* Ta3Mn4Al (#123): DFT (r2SCAN) cell volume V 116.6 Å³, number of formula units Z 1
* BaSrZrNbO6 (#99): DFT (r2SCAN) cell volume V (Z = 1) 140.3 Å³, volume per atom 14.03 Å³
* Ni3O2 (#166): DFT (PBE) cell volume V (hexagonal axes) 172.6 Å³, number of formula units Z 3
* Ag3CuIn2 (#6): vdW-DF3-opt1 cell volume V (Z = 1) 105.8 Å³, volume per atom 17.64 Å³
* Ni3Pb2S2 (#166): RPBE cell volume V (hexagonal axes, Z = 3) 407.0 Å³
* Nb2CoAl3 (#194): DFT (PBEsol) cell volume V 174.0 Å³, number of atoms in the cell 12, volume per atom 14.50 Å³
* Li2MnSi (#129): DFT (r2SCAN) cell volume V (8 atoms) 111.1 Å³
* ScNbV4 (#216): DFT (r2SCAN) cell volume V (24 atoms) 376.9 Å³, volume per atom 15.70 Å³
* MgAg2SiTe4 (#121): optB88-vdW cell volume V (16 atoms) 511.0 Å³
* Se2I (#12): SevenNet-l3i5+D3(BJ) (machine-learned potential) cell volume V (12 atoms) 334.3 Å³
* Cd3SSeTe (#156): SCAN cell volume V (Z = 1) 176.3 Å³, volume per atom 29.38 Å³
* Sc5Al3N8 (#99): hybrid DFT (HSE06) cell volume V (16 atoms) 164.6 Å³
* Cs2MgClI3 (Immm): DFT (PBEsol) cell volume V 561.8 Å³, number of atoms in the cell 14
* Ti3RuO8 (#71): DFT (r2SCAN) cell volume V 252.0 Å³, number of atoms in the cell 24
* Rh2GaGe (#225): optB88-vdW cell volume V (16 atoms) 229.4 Å³
* InBSb2 (P-4m2): vdW-DF-cx cell volume V 208.6 Å³, number of formula units Z 2
* GeSi3O8 (Cmmm): PET-MAD-S 1.6 (machine-learned potential) cell volume V (24 atoms) 195.8 Å³, volume per atom 8.159 Å³
* CrSbS3 (chromium antimony trisulfide) (#62): DFT (r2SCAN) cell volume V (20 atoms) 417.8 Å³
* IrRh2Al3 (P4/mmm): TPSS cell volume V (Z = 1) 80.47 Å³, volume per atom 13.41 Å³
* Ti4WCu3 (#123): DFT (PBEsol) cell volume V (Z = 1) 115.9 Å³
* chalcopyrite magnesium silicon arsenide: PET-OMAD-S (machine-learned potential) cell volume V 374.0 Å³, number of atoms in the cell 16, volume per atom 23.38 Å³
* Li13Sn5 (#164): DFT (r2SCAN) cell volume V (18 atoms) 323.6 Å³
* CaAl2As2 (#166): DFT (PBEsol) cell volume V (hexagonal axes, Z = 3) 344.9 Å³
* AgP2BiSe6 (#148): r2SCAN+rVV10 cell volume V (hexagonal axes) 1542 Å³, number of atoms in the cell 60
* ZrTe2 (R-3m): optB86b-vdW cell volume V (hexagonal axes, Z = 3) 279.2 Å³
* RhSbS (#198): MACE-MPA-0 (machine-learned potential) cell volume V (Z = 4) 226.3 Å³
* Ti2RuC (I4mm): DFT (r2SCAN) cell volume V 102.5 Å³, number of atoms in the cell 8
* Sr4SSe3 (#123): DFT (PBEsol) cell volume V 232.8 Å³, number of formula units Z 1
* Y6Sb2As3Te (C2/m): r2SCAN+rVV10 cell volume V 643.2 Å³, number of atoms in the cell 24, volume per atom 26.80 Å³
* InGa2Al2Sb5 (Cm): DFT (PBE) cell volume V 622.0 Å³, number of formula units Z 2
* ZnMnS2 (Pna21): hybrid DFT (HSE06) cell volume V 337.8 Å³, number of atoms in the cell 16
* Hf2Sn2SeS7 (#1): DFT (PBE) cell volume V 256.5 Å³, number of formula units Z 1